Calculated properties

Q: What does r2SCAN give for CuGaTe2 in C222?
A: The mass per unit volume is 5.90 g cm⁻³ and the cohesive energy E_c is 3.16 eV per atom.
Measurements on CuGaTe2 (I-42d) find a cohesive energy of 3.239 eV per atom (heat of atomization). Measurements on CuGaTe2 (chalcopyrite, I-42d) find a density of 5.99 g/cm³.

Task: estimate the r2SCAN result for ZnTaTi in I4mm, No. 107.
Answer: mass per unit volume 9.95 g cm⁻³, energy above the convex hull of competing phases 156 meV atom⁻¹, cohesive energy E_c 4.73 eV per atom and density of states at the Fermi energy 0.57 per eV per atom

Task: estimate the r2SCAN result for Al2RuNi in Fm-3m, No. 225.
Answer: mass per unit volume 7.11 g cm⁻³, cohesive energy E_c 5.27 eV per atom and density of states at the Fermi energy 0.40 per eV per atom

Q: What does r2SCAN give for Ca2ZnN2 in I4/mmm?
A: The mass per unit volume is 3.61 g cm⁻³, the energy above the convex hull of competing phases is -120 meV atom⁻¹ and the cohesive energy E_c is 3.91 eV per atom.

Task: estimate the r2SCAN result for strontium monohydride (SrH) in P-3m1, No. 164.
Answer: mass per unit volume 2.83 g cm⁻³, energy above the convex hull of competing phases 68 meV atom⁻¹, cohesive energy E_c 2.49 eV per atom and density of states at the Fermi energy 0.51 per eV per atom

Q: What does r2SCAN+rVV10 give for HgBa2As2 in Ibam, No. 72?
A: The mass per unit volume is 6.36 g cm⁻³, the energy above the convex hull of competing phases is 52 meV atom⁻¹ and the cohesive energy E_c is 3.30 eV per atom.

Task: estimate the r2SCAN result for BaMoO4 in I41/amd.
Answer: mass per unit volume 4.30 g cm⁻³, energy above the convex hull of competing phases 35 meV atom⁻¹ and cohesive energy E_c 5.90 eV per atom
In experiments on BaMoO4 (I41/a), the density is 4.975 g/cm³ (298 K).

Q: What does r2SCAN give for NpLuF8 in P422, No. 89?
A: The mass per unit volume is 7.49 g cm⁻³, the energy above the convex hull of competing phases is 48 meV atom⁻¹ and the cohesive energy E_c is 5.43 eV per atom.